We ran HSE06 with spin-orbit coupling on orthorhombic Bi2O2S (space group Pnnm, orthorhombic) and found that its inversion energy by HSE06 (negative if inverted) is 1.64 eV, its band gap by HSE06 with spin-orbit coupling is 1.24 eV and its topological band gap by HSE06 is 0.00 eV.